formula  space group  system  functional  remark  result
cesium lanthanum sulfide (CsLaS₂)  R-3m  (11-20) biaxial strain, ε = -0.8%  r2SCAN  doubtful  hole mass (harmonic mean over directions) 0.838 m_e
1T-Gd₂CCl₂  -  -  r2SCAN+D3(BJ)  doubtful  hole mass (harmonic mean over directions) 1.076 m_e
C6H4F8N2O6  P-1  at 2 GPa  LDA  doubtful  hole mass (harmonic mean over directions) 5.981 m_e
CsKRb2Mg4P4  I4mm  -  r2SCAN  -  hole mass (harmonic mean over directions) 0.799 m_e
SrGeF₆ (strontium hexafluorogermanate)  R-3  -  LDA  doubtful  hole mass (harmonic mean over directions) 8.014 m_e
osmium thallium bromide (OsTlBr₆)  R-3m  -  r2SCAN  -  hole mass (harmonic mean over directions) 1.399 m_e; largest spin moment on one atom 1.988 μB
1T-Lu2CCl2  P-3m1  -  PBEsol+U+SOC  -  hole mass (harmonic mean over directions) 0.923 m_e
ScSb₃SeTe₅  R3m  -  rVV10  doubtful: the gap is so narrow that the bands may be inverted  hole mass (harmonic mean over directions) 0.210 m_e
Cs₂GeBrCl₄I  I4mm  -  r2SCAN  -  hole mass (harmonic mean over directions) 1.194 m_e; shear modulus (Hill average) 6.38 GPa; Young's modulus (Hill average) 16.18 GPa; elastic constant C11 22.83 GPa; elastic constant C12 6.72 GPa; elastic constant C13 8.75 GPa
Ga5AlP2As4  Pmm2  +3.6% shear strain between [010] and [001]  PBEsol  -  hole mass (harmonic mean over directions) 0.151 m_e; energy relative to the unstrained cell 5.057 meV/atom; shear stress 2.063 GPa
magnesium silver aluminum selenide (MgAgAlSe₃)  Cm  -  r2SCAN  -  hole mass (harmonic mean over directions) 0.963 m_e
SnPb2STe2  Imm2  -  r2SCAN  -  hole mass (harmonic mean over directions) 0.095 m_e